Computed values

With PBE, we obtain for VZn3 [Pm-3m] a conventional cell volume (Z = 1) of 55.92 Å³ and a volume per atom of 13.98 Å³. Calculations on Zn5OS4 [I-4] with r²SCAN yield a cell volume V (Z = 8) of 1418 Å³ and a volume per atom of 17.73 Å³. With r2SCAN+rVV10, we obtain for ZrTiHfS6 [Cm] a volume of the unit cell (Z = 2) of 388.0 Å³ and a volume per atom of 21.56 Å³. Calculations on ZnGaO(PO4) [C2/m] with r²SCAN yield a unit-cell volume (Z = 4) of 378.2 Å³. Calculations on Li2AuBi [F-43m] with PBE+D3(BJ) yield a unit cell volume (Z = 4) of 296.0 Å³ and a volume per atom of 18.50 Å³. With MACE-MPA-0 (machine-learned potential), we obtain for ZrWN2 [P-3m1] a unit cell volume of 44.80 Å³ and a number of atoms in the cell of 4. With PBEsol+D3(BJ), we obtain for ScGaZnO4 [R3m] a volume of the conventional unit cell (hexagonal axes, 21 atoms) of 232.0 Å³. Calculations on ZrTaP [P-62m] with AM05 yield a cell volume of 148.0 Å³ and a number of atoms in the cell of 9. Calculations on TiSnSe4 [P3m1] with PET-MAD-S 1.6+D3(BJ) (machine-learned potential) yield a cell volume of 145.8 Å³ and a number of formula units Z of 1. Calculations on BaCrO3 [R-3m] with r²SCAN yield a volume of the conventional unit cell (hexagonal axes) of 582.8 Å³ and a number of atoms in the cell of 45. Calculations on SnAl2GeO6 [R3] with MACE-MPA-0 (machine-learned potential) yield a cell volume (hexagonal axes) of 319.2 Å³ and a number of formula units Z of 3. Calculations on WNi4 [I4/mmm] with MACE-MPA-0 (machine-learned potential) yield a volume of the unit cell of 118.9 Å³ and a number of atoms in the cell of 10. With r2SCAN+rVV10, we obtain for Zr3N3ICl3 [C2/m] a unit cell volume (40 atoms) of 893.2 Å³. Calculations on RbCu3S2 [C2/m] with LDA yield a unit cell volume of 412.7 Å³ and a number of formula units Z of 4. With BLYP, we obtain for Nb2MoRu3Si3 [Amm2] a volume of the unit cell (18 atoms) of 277.3 Å³ and a volume per atom of 15.40 Å³. With r²SCAN, we obtain for MgPd2Pb [Fm-3m] a cell volume V (Z = 4) of 284.0 Å³. Calculations on InGaB2Sb4 [Amm2] with r²SCAN yield a cell volume of 393.4 Å³, a number of formula units Z of 2 and a volume per atom of 24.59 Å³. With PET-OMat-S (machine-learned potential), we obtain for La3YAl8 [P3m1] a unit cell volume of 264.7 Å³ and a number of atoms in the cell of 12. Calculations on LiCu2Ge [Fm-3m] with r²SCAN yield a cell volume V (16 atoms) of 198.3 Å³ and a volume per atom of 12.39 Å³. Calculations on Fe2CoPt [Pmmm] with MACE-MPA-0 (machine-learned potential) yield a conventional cell volume (4 atoms) of 51.73 Å³ and a volume per atom of 12.93 Å³. With PBEsol, we obtain for CrMnO4 [Cmmm] a volume of the conventional unit cell (Z = 2) of 110.0 Å³. With PBEsol, we obtain for Ga3NPAs [P3m1] a cell volume of 107.3 Å³ and a number of formula units Z of 1. Calculations on bcc tungsten with LDA yield a cell volume V (2 atoms) of 31.01 Å³ and a volume per atom of 15.50 Å³. Calculations on Au3Ag2In [P-6m2] with PBEsol yield a unit cell volume (6 atoms) of 106.3 Å³ and a volume per atom of 17.72 Å³.